Computed values

ZnCd$_{3}$Hg$_{6}$S$_{4}$Te$_{6}$ in Pm / SG4 / cell volume V 596.5 Å³ / number of formula units Z 1
Cu2AlGaBr8 in C2 / LDA / cell volume V 626.3 Å³ / number of formula units Z 2
Zr$_{3}$TiSe$_{8}$ in Cmmm / r2SCAN / cell volume V 618.5 Å³ / number of formula units Z 2 / volume per atom 25.77 Å³
chalcopyrite AgGaTe$_{2}$ / LDA / cell volume (Z = 4) 466.7 Å³
Mg$_{2}$ScVO$_{6}$ in R3 / SevenNet-l3i5 (machine-learned potential) / volume of the conventional unit cell (hexagonal axes, 30 atoms) 324.5 Å³
Rb7Mn12Sb12 in C2/m / r²SCAN+rVV10 / cell volume (Z = 2) 1874 Å³ / volume per atom 30.23 Å³
CaPtAl2 in R3m / MS2 / unit cell volume (hexagonal axes) 256.1 Å³ / number of atoms in the cell 12
KSbTe$_{2}$ in R-3m / PBEsol / volume of the unit cell (hexagonal axes, Z = 3) 415.9 Å³
LuAuTe2 in C2/m / r²SCAN+rVV10 / conventional cell volume 278.6 Å³ / number of atoms in the cell 8
cuprite (Cu$_{2}$O) / LDA / conventional cell volume (6 atoms) 74.28 Å³
CoNi$_{4}$Si$_{10}$ in I4/m / GFN1-xTB (tight binding) / volume of the conventional unit cell 450.3 Å³ / number of atoms in the cell 30
LiLuPtGe in F-43m / HSEsol / volume of the conventional unit cell 257.9 Å³ / number of atoms in the cell 16
Mg2Cu3P in R-3m / PBEsol / volume of the conventional unit cell (hexagonal axes) 248.0 Å³ / number of formula units Z 3
HfVN$_{2}$ in R3m / PBEsol / cell volume V (hexagonal axes) 150.1 Å³ / number of atoms in the cell 12
IrWO$_{5}$ in Amm2 / PBEsol / unit cell volume 182.7 Å³ / number of atoms in the cell 14
rock-salt ScSb / PBEsol / volume of the unit cell 196.1 Å³ / number of atoms in the cell 8
La$_{4}$Ag$_{2}$O in I4/mmm / r2SCAN / cell volume (Z = 2) 386.0 Å³
LaNbV$_{2}$Se$_{5}$ in Cmcm / r²SCAN+rVV10 / conventional cell volume 789.8 Å³ / number of formula units Z 4
ZnSnO3 in C2/m / PBE / unit cell volume 255.0 Å³ / number of atoms in the cell 20
TbFe2Ge2 in I4/mmm / r2SCAN / conventional cell volume (10 atoms) 167.3 Å³ / volume per atom 16.73 Å³
B4 MgSe / PET-OMat-S+D3(BJ) (machine-learned potential) / volume of the unit cell (Z = 2) 103.5 Å³
PtPdSi$_{2}$ in Pmn2$_{1}$ / MACE-MPA-0 (machine-learned potential) / volume of the unit cell (Z = 2) 119.6 Å³
SnIr2Te2S in Pm / r²SCAN+rVV10 / unit-cell volume (Z = 1) 127.8 Å³
Li$_{4}$TeO$_{5}$ in P-1 / r2SCAN / unit-cell volume 182.2 Å³ / number of atoms in the cell 20 / volume per atom 9.110 Å³
AlCu in P4/mmm / EAM (force field) (remark: doubtful: it relaxed to a cell whose proportions differ from the given one's by over 8%) / unit cell volume 25.24 Å³ / number of atoms in the cell 2
CaTl$_{2}$Bi$_{2}$ in I4/mmm / HISS / volume of the conventional unit cell 335.1 Å³ / number of formula units Z 2 / volume per atom 33.51 Å³
Mo$_{4}$Rh$_{8}$Co$_{3}$Ni in Cm / r2SCAN / cell volume V (32 atoms) 427.7 Å³
AcPdSi3 in I4mm / r2SCAN / cell volume V (10 atoms) 193.2 Å³
K5TbCu8F32 in P422 / HSE06 / unit cell volume (Z = 1) 720.8 Å³
B20 PtAl in P213 / PBEsol / cell volume V 115.4 Å³ / number of formula units Z 4
Ca$_{4}$CuNi in Pmn2$_{1}$ / r2SCAN / conventional cell volume (12 atoms) 356.5 Å³
YAgSe$_{2}$ in P2/m / r2SCAN / cell volume V 210.7 Å³ / number of formula units Z 2